Computed values

VCr2Ir5 [Immm] by r2SCAN + spin-orbit coupling -> magnetic anisotropy energy 0.13 meV per magnetic atom, spin magnetisation 0.08 T
La2FeCoSi2 [P-4m2, No. 115] by r2SCAN + spin-orbit coupling -> magnetic anisotropy energy 0.19 meV per magnetic atom